Formula  Space group  Method  Result
CaHoMn2O6  Pmn21  PBE+U  cell volume (20 atoms) 223.2 Å³
Nb6FeRh  Pm-3  r2SCAN+rVV10  cell volume V (8 atoms) 131.9 Å³; volume per atom 16.49 Å³
NaSr₂O₆At  Fm3̄m  PBEsol  unit cell volume 567.9 Å³; number of formula units Z 4; volume per atom 14.20 Å³
ordered Ta₀.₅Nb₀.₅Sb  Pmm2  r2SCAN+SOC  unit cell volume (8 atoms) 169.6 Å³
CdZn₄Se₄Te  Imm2  PBEsol  unit cell volume 489.6 Å³; number of formula units Z 2
Ba₃YRhO₆  R3̄c  r²SCAN  volume of the unit cell (hexagonal axes) 1062 Å³; number of formula units Z 6
HfSSe  C2/m  PET-MAD-S 1.6+D3(BJ) (machine-learned potential)  volume of the unit cell 286.7 Å³; number of formula units Z 4; volume per atom 23.89 Å³
LaCuSi₃  I4mm  HSE06  unit cell volume (Z = 2) 177.9 Å³; volume per atom 17.79 Å³
Fe2Co3Pt3  P-4m2  EAM (force field)  conventional cell volume (Z = 1) 98.91 Å³
Cd4SSeTe2  I-42m  PET-MAD-S 1.6 (machine-learned potential)  unit-cell volume (16 atoms) 496.2 Å³
Ba₂Sr₂Mg₃  R3̄m  r²SCAN  unit cell volume (hexagonal axes, 21 atoms) 941.0 Å³
MgIr₂Al₃  P4/mmm  MACE-MPA-0 (machine-learned potential)  cell volume 92.35 Å³; number of atoms in the cell 6
MoC2  P6222  AM05  unit cell volume (9 atoms) 76.32 Å³
CaCN2  P63/mmc  PBEsol  unit cell volume (8 atoms) 114.2 Å³
La₂Ru₂Al₃  I2₁3  r²SCAN  unit-cell volume (Z = 4) 608.4 Å³; volume per atom 21.73 Å³
Li2NpTe3  C2/m  r2SCAN+rVV10  cell volume (24 atoms) 673.0 Å³; volume per atom 28.04 Å³
Pd₄InSn₂Sb  I4/mmm  PBEsol  unit cell volume 322.7 Å³; number of formula units Z 2; volume per atom 20.17 Å³
LuBr₂Cl  C2  r2SCAN+rVV10  cell volume (Z = 4) 501.9 Å³
RbAgTe  P213  vdW-DF-cx  unit cell volume 419.6 Å³; number of atoms in the cell 12
Ti₄C₃O  R3̄m  MACE-MPA-0 (machine-learned potential)  unit cell volume (hexagonal axes, Z = 3) 243.5 Å³
MgB₂O₄  C222₁  r²SCAN  conventional cell volume 232.7 Å³; number of formula units Z 4
Ca5B3O9F  Cm  r²SCAN  unit cell volume 455.6 Å³; number of formula units Z 2
YTc2Si2B  P4/mmm  r²SCAN  cell volume 91.14 Å³; number of formula units Z 1; volume per atom 15.19 Å³
TlSbF₄  C2  MACE-MPA-0 (machine-learned potential)  cell volume 280.5 Å³; number of atoms in the cell 12